compound	space group	case	measured	theory	remark	result
HfPtPdCu	I-4m2	+1.6% biaxial strain in the (001) plane	-	HSE06	-	lowest optical phonon at the zone centre (negative if imaginary) 121.2 cm⁻¹
tetragonal Mg₃CuK₄F₁₂	I4/mmm	-	-	r2SCAN+U	-	energy of formation -3.3 eV per atom
rhombohedral In₄Sc₄Te₇Se	R3m	-	-	PBEsol	-	energy of formation -0.9 eV per atom
Rb2NaBeF6	Fm-3m	-	-	mBEEF	-	energy of formation -2.7 eV per atom
rhombohedral NdBa₂SbO₆	R3̄	Nd vacancy (VNd), in the growth limit that most favours this defect	-	r2SCAN with HSE06 band edges	-	formation energy with Fermi level in mid gap -0.28 eV
orthorhombic Al₈PAs₆Sb	Pmm2	-	-	r²SCAN	-	lattice constant a 8.082 Å; lattice constant b 8.086 Å; lattice constant c 5.709 Å
monoclinic Ag₆MgY	C2/m	-	-	r²SCAN	-	states at the Fermi level per eV per atom of its element (Y 4d) 1.20; states at the Fermi level per eV per atom of its element (Ag 4d) 0.044
tetragonal CoZr₅	P4/mmm	at the lattice parameters of Ti₅Co	-	PET-OMat-S (machine-learned potential)	-	lowest optical phonon at the zone centre (negative if imaginary) 86.55 cm⁻¹
α-BiB₃O₆	-	-	-	r²SCAN	-	highest phonon frequency 1526 cm-1; highest longitudinal phonon frequency at gamma 1526 cm-1; mean phonon frequency 604 cm-1; Debye temperature of the mean phonon frequency 1158 K; widest phonon gap 87 cm-1; zero point energy 112.3 meV/atom
rhombohedral GaPdMgSr	R3m	-	-	r²SCAN	-	site moments (Pd) 0.03 μB; site moments (Ga) 0.05 μB
orthorhombic Cu₃Ir	Pnma	-	-	r²SCAN	-	shear modulus 70 GPa; Young's modulus 188 GPa
monoclinic Al₃InAu₂Ca₂	Cm	(100) face, top layer Ca, then In and, on the other side, top layer Ca, then Al	-	r²SCAN	-	mean surface energy 0.88 J/m²; mean tensile surface stress averaged over directions 0.6 N/m
orthorhombic NbTi₅	Amm2	-	-	r²SCAN	-	states at the Fermi level per eV per atom of its element (Ti 3d) 0.95; states at the Fermi level per eV per atom of its element (Nb 4d) 0.73
orthorhombic AlCu₂F₆	Pnnm	-	-	r²SCAN	-	elastic constant (C44) 26.7 GPa; elastic constant (C55) 11.2 GPa; elastic constant (C66) 17.9 GPa
pseudowollastonite-type SrGeO3	C2/c	-	-	r²SCAN	-	electronic permittivity 2.88; ionic permittivity 5.10; refractive index 1.70; birefringence 0.071; reflectance below the gap 0.067; electronic polarisability 7.35 Å³ per formula unit
stannite CdAg₂GeSe₄	-	Se vacancy (VSe), in the growth limit that most favours this defect	-	r2SCAN+rVV10 with HSE06 band edges	-	formation energy with Fermi level at valence band top (charge +2) 1.20 eV; formation energy with Fermi level at valence band top (charge +1) 1.67 eV; formation energy with Fermi level at valence band top (charge 0) 1.62 eV; formation energy with Fermi level at valence band top (charge -1) 2.36 eV; formation energy with Fermi level at valence band top (charge -2) 3.51 eV
monoclinic Eu₂GeSe₄	P2₁/m	-	density 5.77 g/cm³ (β, monoclinic, powder, 673 K, calculated from X-ray cell)	r2SCAN+rVV10	-	density 6.10 g/cm³
orthorhombic Cr₅V₃	Cmmm	substitutional Mn impurity at the vanadium site (Mn_V) (site 1 of 2), 1 of 12 replaced	-	HSE06	-	substitution energy 1.7 eV
orthorhombic Pb₂AuCs	Cmcm	-	-	HSE06	-	theoretical band gap 0.0 eV
tetragonal PtRh₉Ni₂	P4/mmm	-	-	r²SCAN	-	mean Bader charge (Ni) 0.27 e; mean Bader charge (Rh) -0.03 e; mean Bader charge (Pt) -0.30 e
CdSiP2	I-42d	Cd vacancy	-	HSE06	further charges may be stable	emission width at 300 K (electron capture at charge -1) 0.31 eV
orthorhombic Fe₂Lu₃Si₃	Cmcm	-	-	r²SCAN	-	density 8.59 g/cm³; energy above competing phases 7 meV/atom; cohesive energy 5.19 eV/atom; states at Fermi level 0.33 per eV per atom
orthorhombic IrCr₂Se₅	Pnma	-	-	r2SCAN+rVV10	-	largest atomic moment 2.88 μB; magnetisation 0.00 T; lead of parallel spins over the best other order -15 meV per magnetic atom
ZrMoC2	R-3m	-	-	r²SCAN	-	unscreened plasma energy of free electrons 4.51 eV; least unscreened plasma energy over polarisations 4.02 eV; lowest plasmon 18.24 eV; sunlight absorbed by an opaque piece 44 %; daylight through a 10 nm film 27 %; width of hyperbolic range 0.00 eV
hexagonal MoSi₂	-	-	-	r²SCAN	-	theoretical least direct gap 0.69 eV
4H-SiC	-	substitutional La impurity at the Si site (LaSi), 2a site at (0, 0, 0)	-	r2SCAN with HSE06 band edges	-	emission width at 300 K (electron capture at charge 0) 0.44 eV
MgRh–In₂AsP(001) interface	-	-	-	r²SCAN	-	interface energy -0.12 J/m²
cubic ScF₃	Pm3̄m	at the r²SCAN equilibrium geometry	refractive index 1.401 (at 589 nm, only one index listed)	r2SCAN with independent particles and r2SCAN's gap, at long wavelengths	-	refractive index 1.47; birefringence 0.000
CaSc2O4	Cmcm	-	-	r²SCAN	-	highest phonon frequency 714 cm-1; highest longitudinal phonon frequency at gamma 714 cm-1; mean phonon frequency 350 cm-1; Debye temperature of the mean phonon frequency 672 K; widest phonon gap 0 cm-1; zero point energy 65.1 meV/atom
rhombohedral LuKTe₂	R3̄m	-	-	LMBJ	-	hole mass (harmonic mean over directions) 0.411 m_e
monoclinic VK₃O₃S	P2₁/m	S vacancy (Vac_S), in the growth limit that most favours this defect	-	r2SCAN with HSE06 band edges	further charges may be stable	formation energy with Fermi level in mid gap 0.92 eV
cubic Ru₂LiSi	Fm3̄m	-	-	HISS	-	lowest optical phonon at the zone centre (negative if imaginary) 160.3 cm⁻¹